Computed values

Ca6Ti6GeF40 (space group P1) was studied in r2SCAN+U, where its unit-cell volume (53 atoms) equals 857.5 Å³.